Simulation summary

| Compound | Symmetry | Method | Result |
|---|---|---|---|
| F₄KTl | P3₁ | DFT (r2SCAN) | basal-plane hole effective mass 42 mₑ |
| B₅Bi₃O₁₂ | Pnma | r2SCAN+rVV10 | b-axis hole effective mass 2.2 mₑ; effective hole mass along the crystallographic c axis 2.9 mₑ; hole effective mass along a 5.2 mₑ |
| Br₄CeH₂U | P6̄m2 | r2SCAN+rVV10 | basal-plane hole effective mass 25 mₑ |
| F₅NaPt | C2/c | DFT (r2SCAN) | hole effective mass at 3° from the normal to the bc plane 5.5 mₑ; b-axis hole effective mass 9.2 mₑ; mh* (3° from c) 25 mₑ |